crystal & symmetry & functional & remark & result \\
\hline
Ni$_{5}$RuPt$_{4}$ & #123 & DFT (r2SCAN) & - & magnetic moment 3.69 μB per formula unit \\
LaHfCo$_{6}$B$_{4}$ & #47 & DFT (r2SCAN) & the magnetic order is undecided & total magnetic moment per formula unit 0.1 μB \\
Ti3RuCu4 & P4/mmm & DFT (PBEsol) & - & magnetic moment 0.17 μB per formula unit \\
Fe$_{3}$Co$_{2}$Pt & #123 & DFT (PBE) & another spin order may be lower & net moment per formula unit 12.17 μB \\
Rb4CuMnF8 & I4/mcm & PBE+U & another spin order may be lower & total magnetic moment per formula unit 6.01 μB \\
YScO3 & Pnma & r2SCAN0 & - & magnetic moment 0.00 μB/formula unit \\
Ba$_{2}$SnMnO$_{6}$ & #225 & hybrid DFT (HSE06) & not the ground state & total magnetic moment per formula unit 3.0 μB \\
W2NbReS8 & P3m1 & rev-vdW-DF2 & - & net moment 0.17 μB per formula unit \\